Computed values

| Crystal | Space group | Case | Method | Remark | Result |
|---|---|---|---|---|---|
| Al₆RhSr | P4/mmm, No. 123 | - | r2SCAN | - | cell volume per atom 19.7 Å³ per atom |
| BeHg₂Te₃(100) surface | Imm2, No. 44 | - | r2SCAN | - | γ_surf 0.17 J m-2 |
| C₂₄H₂₈N₂ | P-1, No. 2 | - | r2SCAN+SOC | - | energy separation of the spin-split valence bands 0.00 meV; linear-in-k valence-band spin-splitting parameter 0.00 eV Å; spin-splitting energy ΔE (CB) 0.00 meV; k-linear conduction-band spin-splitting coefficient 0.00 eV Å |
| Fe₂Li₃O₅ | P-1, No. 2 | - | r2SCAN+U | - | E_form -1.87 eV atom⁻¹ |
| Sr2AgGa3Sn4 | P-4m2 | - | r2SCAN | - | density of states at the Fermi level with spin-orbit coupling 0.28 per eV per atom |
| In₂MgSr₄ | R-3m, No. 166 | - | r2SCAN | - | closest Sr–In contact distance 3.45 Å; closest Sr–Mg contact distance 3.55 Å |
| MgZnAl4O8 | Amm2 | - | HSE06 | - | computed energy gap 6.05 eV |
| C₂₀H₂₂Cl₂CuN₂O₂ | P-1, No. 2 | - | r2SCAN+rVV10 | - | avg. Bader vol. (N) 12.8 Å³; avg. Bader vol. (H) 6.4 Å³; avg. Bader vol. (Cu) 11.7 Å³; avg. Bader vol. (C) 9.5 Å³; avg. Bader vol. (O) 15.0 Å³; avg. Bader vol. (Cl) 28.0 Å³ |
| Nb2ZrTiS4Se4 | C2/m | - | r2SCAN+D3(BJ) | - | density of states within about 0.4 eV of the Fermi energy 0.469 states/eV per atom |
| CrOF | Cmcm, No. 63 | - | r2SCAN+U+rVV10 | has imaginary modes | softest phonon mode frequency (negative if unstable) -21 1/cm; high-frequency edge of the phonon DOS 723 1/cm; highest long-wavelength LO phonon frequency ω_LO 705 1/cm |
| GaFe₃Rb₄O₈ | Cc, No. 9 | - | r2SCAN+U | - | E_form -1.82 eV atom⁻¹ |
| Ni₅GeB₂ | I4/mcm, No. 140 | - | r2SCAN | - | average partial charge on nickel by Bader partitioning 0.10 e; average partial charge on germanium by Bader partitioning 0.00 e; average partial charge on boron by Bader partitioning -0.24 e |
| amorphous La55Zr23Lu22 oxynitride with 47% N | - | - | r2SCAN+rVV10 | a learned potential made the glass | density ρ 6.588 g/cc; Young's modulus (Y) 85.089 GPa; cation coordination number (mean) 5.524; bond length (mean) 2.363 Å; formation energy -2.615 eV atom⁻¹ |
| V₂NbBa₃O₉ | Cm, No. 8 | - | HSE06 | - | computed energy gap 2.24 eV |
| CaInGa | P63mc | - | r2SCAN | - | density of states at the Fermi level 0.10 per eV per atom |
| SnGa₂Au₂Ba | P-3m1, No. 164 | - | r2SCAN | - | CIELAB lightness L* 85; CIELAB red-green coordinate a* 0.00; CIE b* 3; C*_ab 3 |
| Ca5Mg6 | C2/m | - | r2SCAN | - | CIELAB lightness L* 89; CIELAB red-green coordinate a* 0.00; CIE b* 5; C*_ab 5 |
| BaAu5 | P6/mmm | (0001) surface, ending in half a plane of Au over BaAu2 | r2SCAN | - | γ_surf 0.92 J m-2 |
| BaAsF₇ | P-1, No. 2 | at 300 kelvin | r2SCAN | - | lattice thermal conductivity 0.81 W/(m·K); isotopically pure lattice thermal conductivity 0.81 W/(m·K); lattice thermal conductivity of a polycrystal with 100 nm grains 0.78 W/(m·K); lattice thermal diffusivity α_L 0.34 mm²/s; constant-volume heat capacity 2.37 MJ/(m³ K); specific-heat-weighted anharmonic phonon linewidth in percent of frequency 6.2 |
| Ti3Rh2Ir | P4/mmm | - | r2SCAN | - | intraband plasma frequency 4.00 eV; rms band velocity at the Fermi level 3.64 ×10⁵ m/s; resistivity–mean free path product (ρλ) 12.7 ×10⁻¹⁶ Ω m²; minimum plasma frequency 3.15 eV; maximum plasma energy ħω_p 4.36 eV; resistivity scaling figure of merit ρλ for the best axis 10.7 ×10⁻¹⁶ Ω m² |
| IrNi₃La₂Ge₄ | P-4m2, No. 115 | - | r2SCAN | - | avg. Bader vol. (La) 20.3 Å³; avg. Bader vol. (Ni) 14.4 Å³; avg. Bader vol. (Ir) 21.8 Å³; avg. Bader vol. (Ge) 17.1 Å³ |
| Zn₂Ti₃Hf | P4/mmm, No. 123 | - | r2SCAN | - | reflectivity at 450 nm 50 %; reflectivity at 550 nm 55 %; reflectivity at 633 nm 56 %; reflectivity at 650 nm 56 % |
| ZnInGaO4 | R3m | at 600 K | r2SCAN | - | percentage ratio of third-order to harmonic forces under classical thermal sampling 23; four-phonon percentage of the total scattering rate of heat-carrying phonons 12; percentage of κ_lat carried by phonon coherences 4 |
| LaOBr (lanthanum oxybromide) | P4/nmm, No. 129 | - | r2SCAN+U, at the ground state's structure | - | estimated energy of the trivalent cerium 5d state below the bottom of the conduction band 0.40 eV |
| Au₂Cu₃Sr | P6/mmm, No. 191 | - | r2SCAN | metallic, and in good metals electrons carry most of the heat | bulk/shear modulus ratio 2.66; longitudinal sound velocity v_L 3.79 km s⁻¹; transverse speed of sound 1.90 km s⁻¹; average speed of sound 2.13 km s⁻¹; Debye temp. 242 K; κ_L,min 0.61 W/(m·K) |
| GaVO₄ (gallium vanadate) | C2/m, No. 12 | vacant vanadium site | r2SCAN with HSE06 band edges | - | unpaired-electron count n_unp at a net charge of +3 0.00; unpaired-electron count n_unp at a net charge of +2 1; unpaired-electron count n_unp at a net charge of +1 0.00; unpaired-electron count n_unp at a net charge of 0 1; unpaired-electron count n_unp at a net charge of -1 2; unpaired-electron count n_unp at a net charge of -3 0.00 |
| Cu2ZnSn0.125Ge0.875S4 | Pmn21 | random alloy | HSE06 | - | computed energy gap 1.69 eV |
| Sr3MnSi2O8 | P-3m1 | - | r2SCAN+U | - | E_above_hull 15 meV per atom; density ρ 4.52 g/cc |
| P-3m1 BaMg2P2(10-11) on R3c Ag3AsSe3(11-20) | - | - | r2SCAN+rVV10 with HSE06 band edges | - | E_v(film) - E_v(substrate) -0.536 eV; E_c(film) - E_c(substrate) -0.126 eV |
| AuRuNb₂ | I4/mmm, No. 139 | - | r2SCAN | - | EFG asymmetry parameter η at the Nb site 0.00; main component V_zz of the EFG tensor at Ru -1.65 ×10²¹ V/m²; EFG asymmetry parameter η at the Ru site 0.00 |
| AlCuBrCl₃ | P1, No. 1 | - | r2SCAN+rVV10 shifted to the HSE06 gap | - | long-wavelength index of refraction 1.77; ε_inf 3.12; n at 589 nm 1.79; long-wavelength birefringence 0.029; birefringence at a wavelength of 589 nm 0.032; Abbe's number 42 |
| Cu₃V | Pm-3m, No. 221 | at the lattice parameters of VIr₃ | LDA (VWN) | - | density of states within about 0.2 eV of the Fermi energy 0.713 states/eV per atom; mean Fermi velocity ⟨v_F⟩ 3.381 10⁵ m/s; spin polarisation in the vicinity of the Fermi level -5.46 %; maximum site-projected spin moment 2.077 μ_B |